Calculated properties

SmCuCd [P-62m] was studied in r2SCAN, where its bare conduction-electron plasma energy E_p equals 3.96 eV, its smallest eigenvalue of the unscreened plasma frequency tensor equals 3.39 eV, its lowest bulk plasmon energy equals 11.95 eV, its absorptance averaged over the solar spectrum in the opaque limit equals 39 %, its luminous transmittance of a 10 nm thick film equals 25 % and its bandwidth of hyperbolic dispersion equals 0.00 eV.
Within r2SCAN, La2Ni4CuGa3 [P-4m2] is found to have a bare conduction-electron plasma energy E_p of 4.25 eV, a smallest eigenvalue of the unscreened plasma frequency tensor of 3.04 eV, a lowest bulk plasmon energy of 13.40 eV, a localized surface plasmon resonance quality factor −ε_1/ε_2 at 633 nm of 0.43, an absorptance averaged over the solar spectrum in the opaque limit of 37 % and a luminous transmittance of a 10 nm thick film of 27 %.